{"formula": "Ba2TiO4 (10-1) (P2_1/c) covered by Rh (110) (Fm-3m)", "xc": "r2SCAN+rVV10", "d_min (film–substrate) [Å]": 2.01, "dipole potential step across the interface [eV]": 1.84}
{"formula": "ZnO (11-20) (P6_3mc) covered by TaN (11-20) (P-6m2)", "xc": "r2SCAN+rVV10", "d_min (film–substrate) [Å]": 2.01, "dipole potential step across the interface [eV]": 0.33}
{"formula": "YCrO3 (100) (Pnma) covered by YB12 (110) (Fm-3m)", "xc": "r2SCAN+rVV10", "d_min (film–substrate) [Å]": 1.44, "dipole potential step across the interface [eV]": 1.80}
{"formula": "Ba5Nb4O15 (0001) (P-3m1) covered by Ag (111) (Fm-3m)", "xc": "r2SCAN+rVV10", "d_min (film–substrate) [Å]": 2.85, "dipole potential step across the interface [eV]": 2.10}
{"formula": "CdSe (110) (F-43m) covered by Ta2Ni (110) (I4/mcm)", "xc": "r2SCAN+rVV10", "d_min (film–substrate) [Å]": 2.55, "dipole potential step across the interface [eV]": -0.60}
{"formula": "P42/mnm RuO2(110) on P42/mnm TiO2(110)", "xc": "r2SCAN+rVV10", "d_min (film–substrate) [Å]": 1.96, "dipole potential step across the interface [eV]": -0.788}
{"formula": "P42/mnm MoO2(101) on R-3m GeSb2Te4(0001)", "xc": "r2SCAN+rVV10", "d_min (film–substrate) [Å]": 2.80}
{"formula": "NiTiO3 (0001) (R-3) covered by SiO2 (101) (I-42d)", "xc": "r2SCAN+rVV10", "d_min (film–substrate) [Å]": 1.70}